First-principles data

| formula | space group | functional | result |
|---|---|---|---|
| monoclinic ScMg2Si2 | No. 12 | DFT-r2SCAN | unit cell volume (20 atoms) 414.4 Å³; volume per atom 20.72 Å³ |
| monoclinic TiIrSi2 | No. 11 | PET-OMAD-S (machine-learned potential) | unit cell volume (Z = 2) 111.4 Å³ |
| hexagonal Sc3CoSn | No. 194 | DFT-r2SCAN | unit cell volume (Z = 2) 208.9 Å³; volume per atom 20.89 Å³ |
| CoNiSi4 | C2/m | DFT-PBE | unit cell volume 315.3 Å³; number of formula units Z 4; volume per atom 13.14 Å³ |
| orthorhombic V3FeN | No. 63 | MACE-MPA-0 (machine-learned potential) | unit cell volume (Z = 4) 218.5 Å³ |
| triclinic MgGa2TeSe3 | No. 1 | r2SCAN+rVV10 | unit cell volume 187.6 Å³; number of atoms in the cell 7; volume per atom 26.80 Å³ |
| Ta2VMnCo2 | C2/m | PET-OMat-S (machine-learned potential) | unit cell volume 160.4 Å³; number of atoms in the cell 12; volume per atom 13.36 Å³ |
| monoclinic ordered AlTa0.5Nb0.5O4 | No. 8 | DFT-PBEsol | unit cell volume 282.6 Å³; number of atoms in the cell 24 |
| B1 yttrium bismuthide | - | DFT (LDA) | unit cell volume 233.9 Å³; number of atoms in the cell 8 |
| U2NiAgSn2 | P-6m2 | DFT-r2SCAN | unit cell volume 124.8 Å³; number of atoms in the cell 6; volume per atom 20.81 Å³ |
| monoclinic HfZrSnS6 | No. 8 | HSE06+D3(BJ) | unit cell volume (18 atoms) 388.9 Å³; volume per atom 21.61 Å³ |
| rhombohedral Pt3AlO8 | No. 166 | r2SCAN+rVV10 | unit cell volume (hexagonal axes, Z = 3) 410.4 Å³; volume per atom 11.40 Å³ |
| MgPbSnTe3 | P3m1 | DFT (LDA) | unit cell volume (Z = 1) 174.9 Å³ |
| orthorhombic tantalum nickel sulfide | No. 63 | MS2 | unit cell volume (Z = 4) 671.0 Å³ |
| V2Ir3Zn | P4/mmm | PET-OMAD-S (machine-learned potential) | unit cell volume 80.86 Å³; number of atoms in the cell 6 |
| orthorhombic BaGaO3 | No. 63 | DFT-r2SCAN | unit cell volume 550.8 Å³; number of atoms in the cell 40 |